formula	symmetry	system	functional	remark	result
VSe2	-	I substituting for Se in a sheet, 12.5% I	optB86b-vdW+U	-	calculated energy separation between the highest filled and lowest empty states 0.335 eV
chalcopyrite MgSiP2	I-42d	Ir substituting for Mg, 1 in 10	AK13	-	calculated energy separation between the highest filled and lowest empty states 0.000 eV
SnGeSeTe	Cc	Bi substituting for Sn, 1 in 8	DFT-HSE06	-	calculated energy separation between the highest filled and lowest empty states 0.000 eV
ordered Cs₀.₅Rb₁.₅KBi	P3m1, no. 156	Cs_K× (next to 3 Bi, 3 Cs and 3 Rb), periodic cell with 32 atoms	DFT-r2SCAN	-	calculated energy separation between the highest filled and lowest empty states 0.192 eV
PtPdTe2Se2	Pc	P substituting for Te (next to 1 Pd, 2 Pt and 1 Se), 1 in 8	rev-vdW-DF2	-	calculated energy separation between the highest filled and lowest empty states 0.000 eV
stannite-type copper zinc germanium selenide	-	Mg_Zn, 1 of 4 replaced	r2SCAN0	-	calculated energy separation between the highest filled and lowest empty states 1.730 eV
zinc silicate-V	-	Mn_Si, 1 of 4 replaced	DFT-HSE06	-	calculated energy separation between the highest filled and lowest empty states 2.145 eV; net spin magnetic moment per cell 3 μB; maximum spin magnetic moment on a single atom 2.850 μB
ordered Mg₀.₂₅Hg₀.₅Zn₀.₂₅Te	R3m, no. 160	-	DFT-PBEsol	-	calculated energy separation between the highest filled and lowest empty states 0.000 eV
Ba₂LaRuO₆	P1̄, no. 2	Co_Ru, 1 of 4 replaced	DFT-HSE06	not the ground state	calculated energy separation between the highest filled and lowest empty states 1.571 eV; net spin magnetic moment per cell 11 μB; maximum spin magnetic moment on a single atom 1.946 μB
ordered Si₀.₅Ge₀.₃₇₅Sn₀.₁₂₅	Amm2, no. 38	V_Si× (next to 2 Ge, 1 Si and 1 Sn), periodic cell with 32 atoms	DFT-r2SCAN	-	calculated energy separation between the highest filled and lowest empty states 0.000 eV
rock salt tin telluride	-	-	vdW-DF2	doubtful: the k-points may have missed a band edge, or a crossing of bands	calculated energy separation between the highest filled and lowest empty states 0.125 eV
Sr₄HfO₆	R3̄c, no. 167	V_Sr× (6-fold site), periodic cell with 44 atoms	HISS	doubtful: the step to a band edge, which was taken from another method's bands, may not hold here	calculated energy separation between the highest filled and lowest empty states 0.034 eV
SnTeS₄	-	Ta_Sn in a sheet, 1 of 12 replaced	DFT-HSE06	-	calculated energy separation between the highest filled and lowest empty states 0.706 eV; net spin magnetic moment per cell 1 μB; maximum spin magnetic moment on a single atom 0.342 μB
chalcostibite copper antimony disulfide	Pnma, no. 62	I_S (4-fold site), 12.5% I doping	r2SCAN+D3(BJ)-ATM	-	calculated energy separation between the highest filled and lowest empty states 0.000 eV
SrSi2-type barium disilicide	-	Ga_Si, 1 of 16 replaced	r2SCAN+D3(BJ)	-	calculated energy separation between the highest filled and lowest empty states 0.000 eV
Mg₃Hg₂ZnTe₆	P3m1, no. 156	Zn_Mg× (site 1 of 3), periodic cell with 36 atoms	DFT (LDA)	-	calculated energy separation between the highest filled and lowest empty states 0.080 eV